DFT results

| compound | symmetry | system | theory | remark | result |
|---|---|---|---|---|---|
| Ba5Pt2Au5 | C2/m | - | DFT (r2SCAN) | - | formation energy -0.80 eV per atom |
| SeTe | P212121 | - | r2SCAN+rVV10 | - | ΔE(VB1–VB2) 0.00 eV |
| NbI5Br | Cm | - | r2SCAN+rVV10 | - | DOS at the Fermi level 0.079 per eV per atom |
| Ga2LaRhSi | Imm2 | - | DFT (r2SCAN) | - | theoretical electronic band gap 0.00 eV |
| C10O10Tc2 | C2/c | - | rVV10 | doubtful | directionally averaged hole effective mass (harmonic mean) 4.661 m_e |
| InN4Sc2Y | Cmmm | - | hybrid DFT (HSE06) | - | theoretical electronic band gap 1.84 eV |
| Ga5MnSc3 | Amm2 | - | DFT (r2SCAN) | - | formation energy -0.57 eV per atom |
| OV | Pmmn | - | DFT (r2SCAN) | - | site-averaged V spin moment (incl. induced contributions) 2.64 Bohr magnetons |
| Cu2F9K3Zn | C2 | - | r2SCAN+U | - | average partial charge on potassium by Bader partitioning 0.90 e; average partial charge on copper by Bader partitioning 1.44 e; average partial charge on zinc by Bader partitioning 1.52 e; average partial charge on fluorine by Bader partitioning -0.79 e |
| Au7In6Sb2 | P-3m1 | - | hybrid DFT (HSE06) | - | DOS near EF (about ±0.4 eV) 0.342 states/eV per atom |
| Ag2CrF8Tl | P2/m | - | r2SCAN+SOC | - | anisotropy constant K 0.056 MJ/m³; E_MAE 0.064 meV per magnetic atom |
| CsH2AsO4 | Fdd2 | - | r2SCAN shifted to the HSE06 gap | - | lowest photon energy with direct absorption coefficient α_dir ≥ 1 μm⁻¹ 6.41 eV; theoretical onset energy in excess of the band gap Eg 0.35 eV; lowest photon energy with direct absorption coefficient α_dir ≥ 10 μm⁻¹ 7.24 eV; α at 589 nm (direct transitions only) 0.00 per μm; η_max of an ideal 0.5 μm thick solar cell (direct transitions only) 0.0 % |
| W3Ni2Ir2 | Cmmm | - | DFT (r2SCAN) | - | CIELAB lightness L* 83; CIELAB red-green coordinate a* 0.00; yellowness (b*) 0.00; C*ab 1 |
| As2Co2CuO8 | P-1 | evaluated at temperature T = 300 K | r2SCAN+U | - | cubic-to-harmonic force ratio in percent at classical thermal displacements 16; four-phonon percentage of the total scattering rate of heat-carrying phonons 7; tunnelling contribution as a percentage of thermal conductivity 4 |
| Ir(111) on Si3N4(0001) (β-silicon nitride type) | - | - | r2SCAN+rVV10 with HSE06 band edges | - | Schottky barrier height for electrons 4.18 eV |
| Br5CeKLi | C2/c | - | r2SCAN+U | - | closest Li–Br contact distance 2.52 angstrom; closest Ce–Br contact distance 2.91 angstrom; closest K–Br contact distance 3.28 angstrom |